crystal & symmetry & theory & result \\
\hline
barium monoferrite (BaFe2S4) & I4/m & DFT-r2SCAN & lowest q = 0 optical phonon frequency ν$_{opt}$ (minus sign if imaginary) -26.65 1/cm \\
tetragonal Mo$_2$B(211) with a cubic LaPd$_3$(100) overlayer & - & r2SCAN+rVV10 & work of separation W$_{sep}$ 4.07 J m-2; shortest interatomic distance across the interface 2.20 Å; contact potential difference 0.04 eV \\
C$_5$H$_8$O$_5$Zn & P2$_1$/c & DFT-HSE06 & calculated bandgap 6.12 eV \\
Mg7In4Sn & P-3m1 & DFT-r2SCAN & 400–700 nm absorption cross section per volume of a sphere in water in the small-particle limit 6.9 μm²/μm³; 700–1350 nm absorption cross section per volume of a sphere in water in the small-particle limit 1.7 μm²/μm³ \\
YNbO$_8$Se$_2$ & P2$_1$/c & strained cells' levels (r2SCAN, without spin-orbit coupling) & deformation potential constant E$_1$ for electrons 0.4 eV \\
C$_{20}$H$_{10}$F$_8$O$_4$ & P$\bar{1}$ & r2SCAN+rVV10 & energy above the ground-state hull 333 meV atom⁻¹; crystal binding energy relative to isolated atoms 5.21 eV/atom; density ρ 1.82 g/cm^3 \\
InTeS & P21/c & r2SCAN with spin–orbit coupling & spin-orbit-induced spin splitting in the valence band 0.00 meV; valence-band spin-splitting strength α$_v$ 0.00 eV Å; spin-orbit-induced spin splitting in the conduction band 0.00 meV; spin-splitting coefficient α for conduction electrons 0.00 eV Å \\
Am$_2$ThO$_6$ & P$\bar{3}$m1 & DFT-r2SCAN & number of electrons in occupied 5f states per Am atom 5.9; occupied Am 5f band center relative to the Fermi level -1.38 eV; number of electrons in occupied 2p states per O atom 4.7; occupied O 2p band center relative to the Fermi level -3.18 eV \\